Computed values

According to r²SCAN+SOC, Bi<sub>Sb</sub> in famatinite Cu<sub>3</sub>SbS<sub>4</sub> in I-42m (on 1 of 4 sublattice sites) has a density of states within about 0.4 eV of the Fermi level of 0.360 states/eV per atom.